DFT results

Ca-Cu-Zn-Ga compound CaCuZnGa2 (I-4m2)
functional: r²SCAN
field gradient Vzz (Ga): 1.61 ×10²¹ V/m²
field gradient's asymmetry (Ga): 0.10
quadrupole coupling size (Ga): 6.66 MHz
highest NQR line (Ga): 3.33 MHz

hafnium palladium aluminum silicide (Hf3PdAl3Si2) (P-62m)
functional: r²SCAN
field gradient Vzz (Hf): -6.60 ×10²¹ V/m²
field gradient's asymmetry (Hf): 0.12
quadrupole coupling size (Hf): 538 MHz
highest NQR line (Hf): 115 MHz
field gradient Vzz (Pd): -2.32 ×10²¹ V/m²
field gradient's asymmetry (Pd): 0.00

Al2 Co1 Ir2 Mg1 Ti2 (P-4m2)
functional: r²SCAN
field gradient Vzz (Al): 0.05 ×10²¹ V/m²
quadrupole coupling size (Al): 0.192 MHz
highest NQR line (Al): 0.054 MHz

As4 Co1 H10 O16 (P-1)
functional: r2SCAN+U+rVV10
field gradient Vzz (Co): -9.61 ×10²¹ V/m²
field gradient's asymmetry (Co): 0.90
quadrupole coupling size (Co): 97.6 MHz
highest NQR line (Co): 19.1 MHz

yttrium copper zinc silicide (YCuZnSi2) (I-4m2)
functional: r²SCAN
field gradient Vzz (Y): 2.24 ×10²¹ V/m²
field gradient's asymmetry (Y): 0.00
field gradient Vzz (Cu): -1.81 ×10²¹ V/m²
field gradient's asymmetry (Cu): 0.00
quadrupole coupling size (Cu): 9.64 MHz
highest NQR line (Cu): 4.82 MHz

cesium iron fluoride (CsFe2F6) (C2/m)
functional: r2SCAN+U
field gradient Vzz (Cs): 0.68 ×10²¹ V/m²
field gradient's asymmetry (Cs): 0.96
quadrupole coupling size (Cs): 0.057 MHz
highest NQR line (Cs): 0.011 MHz

SrRhAsO6 (P312)
functional: r²SCAN
field gradient Vzz (As): 1.89 ×10²¹ V/m²
field gradient's asymmetry (As): 0.00
quadrupole coupling size (As): 14.2 MHz
highest NQR line (As): 7.12 MHz
field gradient Vzz (O): -8.35 ×10²¹ V/m²
field gradient's asymmetry (O): 0.94

Zr-Rh-Al compound ZrRh4Al3 (R-3m)
functional: r²SCAN
field gradient Vzz (Zr): -1.23 ×10²¹ V/m²
field gradient's asymmetry (Zr): 0.00
quadrupole coupling size (Zr): 5.25 MHz
highest NQR line (Zr): 1.58 MHz

barium platinum phosphide (Ba2Pt5P) (I4mm)
functional: r²SCAN
field gradient Vzz (Ba): 17.9 ×10²¹ V/m²
field gradient's asymmetry (Ba): 0.42
quadrupole coupling size (Ba): 102 MHz
highest NQR line (Ba): 52.7 MHz
field gradient Vzz (P): 0.14 ×10²¹ V/m²
field gradient's asymmetry (P): 0.00

barium rhodium oxide (Ba3RhO6) (C2/m)
functional: r²SCAN
field gradient Vzz (Rh): -1.35 ×10²¹ V/m²
field gradient's asymmetry (Rh): 0.40

Nb2OTe4Cl10 (P-1)
functional: r2SCAN+rVV10
field gradient Vzz (Nb): -5.07 ×10²¹ V/m²
field gradient's asymmetry (Nb): 0.58
quadrupole coupling size (Nb): 39.2 MHz
highest NQR line (Nb): 6.36 MHz
field gradient Vzz (O): 1.09 ×10²¹ V/m²
field gradient's asymmetry (O): 0.55

scandium indium boride (Sc6In2B) (Fm-3m)
functional: r²SCAN
field gradient Vzz (Sc): -5.52 ×10²¹ V/m²
field gradient's asymmetry (Sc): 0.00
quadrupole coupling size (Sc): 29.3 MHz
highest NQR line (Sc): 6.29 MHz
field gradient Vzz (In): 0.00 ×10²¹ V/m²
field gradient Vzz (B): 0.00 ×10²¹ V/m²

scandium magnesium chromium carbide (Sc2MgCrC) (P4/mmm)
functional: r²SCAN
field gradient Vzz (C): -2.26 ×10²¹ V/m²
field gradient's asymmetry (C): 0.00

La-Mg-Sn compound La5Mg2Sn (I4/mmm)
functional: r²SCAN
field gradient Vzz (Mg): 0.80 ×10²¹ V/m²
field gradient's asymmetry (Mg): 0.24
quadrupole coupling size (Mg): 3.85 MHz
highest NQR line (Mg): 1.14 MHz
field gradient Vzz (Sn): -4.37 ×10²¹ V/m²
field gradient's asymmetry (Sn): 0.00

Li-Mg-Ag compound Li5Mg2Ag5 (C2/m)
functional: r²SCAN
field gradient Vzz (Mg): 0.30 ×10²¹ V/m²
field gradient's asymmetry (Mg): 0.57
quadrupole coupling size (Mg): 1.46 MHz
highest NQR line (Mg): 0.414 MHz

C13H8Br2INO (P-1)
functional: r2SCAN+rVV10
field gradient Vzz (O): 13.4 ×10²¹ V/m²
field gradient's asymmetry (O): 0.34
quadrupole coupling size (O): 8.30 MHz
highest NQR line (O): 2.44 MHz
field gradient Vzz (N): -7.71 ×10²¹ V/m²
field gradient's asymmetry (N): 0.01

lithium scandium plutonium selenide (Li3Sc2PuSe6) (C2/m)
functional: r²SCAN
field gradient Vzz (Sc): -0.126 ×10²¹ V/m²
field gradient's asymmetry (Sc): 0.20
quadrupole coupling size (Sc): 0.672 MHz
highest NQR line (Sc): 0.143 MHz

radium neptunium fluoride (RaNp2F11) (Ibam)
functional: r2SCAN+U
field gradient Vzz (Ra): 3.87 ×10²¹ V/m²
field gradient's asymmetry (Ra): 0.61

Hf-Nb-Bi compound HfNbBi (C2/m)
functional: r²SCAN
field gradient Vzz (Hf): -9.75 ×10²¹ V/m²
field gradient's asymmetry (Hf): 0.95
quadrupole coupling size (Hf): 794 MHz
highest NQR line (Hf): 154 MHz
field gradient Vzz (Nb): 6.22 ×10²¹ V/m²
field gradient's asymmetry (Nb): 0.84

Cs2CoBr4Cl2 (Immm)
functional: r2SCAN+U+rVV10
field gradient Vzz (Cs): 0.16 ×10²¹ V/m²
field gradient's asymmetry (Cs): 0.94
quadrupole coupling size (Cs): 0.013 MHz
highest NQR line (Cs): 0.003 MHz
field gradient Vzz (Co): 10.2 ×10²¹ V/m²
field gradient's asymmetry (Co): 0.06

yttrium cobalt germanide (YCo2Ge2) (I4/mmm)
functional: r²SCAN
field gradient Vzz (Y): -2.96 ×10²¹ V/m²
field gradient's asymmetry (Y): 0.35
field gradient Vzz (Co): 2.22 ×10²¹ V/m²
field gradient's asymmetry (Co): 0.93
quadrupole coupling size (Co): 22.5 MHz
highest NQR line (Co): 4.38 MHz

marcasite-type OsP2 (Pnnm)
functional: r²SCAN
field gradient Vzz (P): -7.25 ×10²¹ V/m²
field gradient's asymmetry (P): 0.56

Nb1 O12 P4 (C2/c)
functional: r²SCAN
field gradient Vzz (Nb): 6.26 ×10²¹ V/m²
field gradient's asymmetry (Nb): 0.04
quadrupole coupling size (Nb): 48.4 MHz
highest NQR line (Nb): 8.07 MHz

Sc-Co-Pt compound Sc4CoPt3 (Pmmm)
functional: r²SCAN
field gradient Vzz (Co): -2.94 ×10²¹ V/m²
field gradient's asymmetry (Co): 0.06
quadrupole coupling size (Co): 29.8 MHz
highest NQR line (Co): 6.39 MHz

Ba2LaGaSe5 (Cmc21)
functional: r2SCAN+rVV10
field gradient Vzz (La): 1.68 ×10²¹ V/m²
field gradient's asymmetry (La): 0.51
quadrupole coupling size (La): 8.39 MHz
highest NQR line (La): 1.75 MHz
field gradient Vzz (Ga): -5.30 ×10²¹ V/m²
field gradient's asymmetry (Ga): 0.10

Y-Pt-Al compound YPtAl3 (P21/m)
functional: r²SCAN
field gradient Vzz (Y): 7.04 ×10²¹ V/m²
field gradient's asymmetry (Y): 0.02

actinium scandium plutonium oxide (AcScPuO6) (P-31c)
functional: r2SCAN+U
field gradient Vzz (O): 3.30 ×10²¹ V/m²
field gradient's asymmetry (O): 0.40
quadrupole coupling size (O): 2.04 MHz
highest NQR line (O): 0.594 MHz

La1 Pd1 Rh1 Sb1 Sn1 (P4/nmm)
functional: r²SCAN
field gradient Vzz (La): 3.86 ×10²¹ V/m²
field gradient's asymmetry (La): 0.00
quadrupole coupling size (La): 19.2 MHz
highest NQR line (La): 4.12 MHz
field gradient Vzz (Rh): -0.50 ×10²¹ V/m²
field gradient's asymmetry (Rh): 0.00

rubidium potassium rhenium oxide (RbKRe2O8) (C2/m)
functional: r²SCAN
field gradient Vzz (Rb): -2.31 ×10²¹ V/m²
field gradient's asymmetry (Rb): 0.84
quadrupole coupling size (Rb): 7.45 MHz
highest NQR line (Rb): 4.14 MHz
field gradient Vzz (K): -3.05 ×10²¹ V/m²
field gradient's asymmetry (K): 0.01

Ti-Co-Pd compound Ti2Co2Pd (P4/mbm)
functional: r²SCAN
field gradient Vzz (Ti): 2.75 ×10²¹ V/m²
field gradient's asymmetry (Ti): 0.16
quadrupole coupling size (Ti): 16.4 MHz
highest NQR line (Ti): 3.51 MHz
field gradient Vzz (Co): 1.82 ×10²¹ V/m²
field gradient's asymmetry (Co): 0.27

Cu2 Na1 P1 Se4 (I-42m)
functional: r²SCAN
field gradient Vzz (Na): 1.09 ×10²¹ V/m²
field gradient's asymmetry (Na): 0.00
quadrupole coupling size (Na): 2.75 MHz
highest NQR line (Na): 1.37 MHz
field gradient Vzz (Cu): 1.15 ×10²¹ V/m²
field gradient's asymmetry (Cu): 0.00

Y3Ag2Zn (P4/mmm)
functional: r²SCAN
field gradient Vzz (Ag): -0.60 ×10²¹ V/m²
field gradient's asymmetry (Ag): 0.00
field gradient Vzz (Zn): 0.41 ×10²¹ V/m²
field gradient's asymmetry (Zn): 0.00
quadrupole coupling size (Zn): 1.21 MHz
highest NQR line (Zn): 0.363 MHz